NpRu2RhB2 (neptunium ruthenium rhodium boride) (space group Cmmm); DFT-r2SCAN; wavelength of the reflectance dip: 460 nm; dip reflectivity R_dip: 48 %
La-Pd-Cu compound LaPd4Cu (space group P-6m2); DFT-r2SCAN; La-5d N(EF) per eV per La atom: 0.23; La-4f N(EF) per eV per La atom: 0.048; Pd-4d N(EF) per eV per Pd atom: 0.42; Cu-3d N(EF) per eV per Cu atom: 0.083